{"compound": "SiO2-B2O3-ZnO glass (27.4 mol% ZnO and 14.3 mol% B2O3, balance SiO2)", "method": "r2SCAN with HSE06's shift", "remark": "a learned potential made the glass", "theoretical optical band gap Eg from the Tauc plot [eV]": 5.146, "index of refraction at 633 nm": 1.534}
{"compound": "amorphous Y87Ta13 oxide", "method": "r2SCAN with HSE06's shift", "remark": "a learned potential made the glass", "theoretical optical band gap Eg from the Tauc plot [eV]": 5.144, "index of refraction at 633 nm": 2.001}
{"compound": "As22Sb39Te39 glass", "method": "r2SCAN with HSE06's shift", "remark": "a learned potential made the glass; this method failed a lab check: Tauc gap, between like materials", "theoretical optical band gap Eg from the Tauc plot [eV]": 0.571}
{"compound": "As40Ge18Se42 glass", "method": "r2SCAN with HSE06's shift", "remark": "a learned potential made the glass; this method failed a lab check: Tauc gap, between like materials", "theoretical optical band gap Eg from the Tauc plot [eV]": 1.255}
{"compound": "Hf0.62Zr0.28Si0.1O2 glass", "method": "r2SCAN with HSE06's shift", "remark": "a learned potential made the glass", "theoretical optical band gap Eg from the Tauc plot [eV]": 5.26, "index of refraction at 633 nm": 2.060}
{"compound": "amorphous Y62Zr23La15 oxide", "method": "r2SCAN with HSE06's shift", "remark": "a learned potential made the glass", "theoretical optical band gap Eg from the Tauc plot [eV]": 5.251, "index of refraction at 633 nm": 2.032}
{"compound": "La2O3-Al2O3-TiO2 glass (27.6 mol% TiO2 and 26.7 mol% Al2O3, balance La2O3)", "method": "r2SCAN with HSE06's shift", "remark": "a learned potential made the glass", "theoretical optical band gap Eg from the Tauc plot [eV]": 4.842, "index of refraction at 633 nm": 1.976}
{"compound": "amorphous Ge14Se47Te39", "method": "r2SCAN with HSE06's shift", "remark": "a learned potential made the glass; this method failed a lab check: Tauc gap, between like materials", "theoretical optical band gap Eg from the Tauc plot [eV]": 0.979}
{"compound": "Ga17Ge27Sb25Te31 glass", "method": "r2SCAN with HSE06's shift", "remark": "a learned potential made the glass; this method failed a lab check: Tauc gap, between like materials", "theoretical optical band gap Eg from the Tauc plot [eV]": 0.424}
{"compound": "amorphous Al0.95Zr0.05Ox", "method": "r2SCAN with HSE06's shift", "remark": "a learned potential made the glass", "theoretical optical band gap Eg from the Tauc plot [eV]": 5.802, "index of refraction at 633 nm": 1.712}
{"compound": "TiO2-SiO2-La2O3 glass (33 mol% SiO2 and 9.9 mol% La2O3, balance TiO2)", "method": "r2SCAN with HSE06's shift", "remark": "a learned potential made the glass", "theoretical optical band gap Eg from the Tauc plot [eV]": 4.326, "index of refraction at 633 nm": 2.046}
{"compound": "Ge50S31Sb19 glass", "method": "r2SCAN with HSE06's shift", "remark": "a learned potential made the glass; this method failed a lab check: Tauc gap, between like materials", "theoretical optical band gap Eg from the Tauc plot [eV]": 0.348}